Within r²SCAN, Lu$_2$TeO$_6$ [P2/c, #13] is found to have an electronic contribution to the dielectric constant from r2SCAN of 4.10.
TlHgF3 [Pnma] was studied in r²SCAN, where its electronic contribution to the dielectric constant from r2SCAN equals 3.58.
Within r²SCAN, LiBeF$_3$ [P2$_1$/c, #14] is found to have an electronic contribution to the dielectric constant from r2SCAN of 1.92.
Within r²SCAN, CsSrBiO$_3$ [P6$_3$mc, #186] is found to have an electronic contribution to the dielectric constant from r2SCAN of 3.66.
Within r²SCAN, cubic antiperovskite Ca$_3$PN is found to have an electronic contribution to the dielectric constant from r2SCAN of 7.33.
Cs$_2$BaOsO$_6$ [Fm-3m, #225] was studied in r²SCAN, where its electronic contribution to the dielectric constant from r2SCAN equals 4.09.
Within r²SCAN, GeF$_2$ [Pnma, #62] is found to have an electronic contribution to the dielectric constant from r2SCAN of 2.85.
ordered Cs$_{0.5}$Li$_{0.5}$Cl [P4/nmm, #129] was studied in r²SCAN, where its electronic contribution to the dielectric constant from r2SCAN equals 2.53.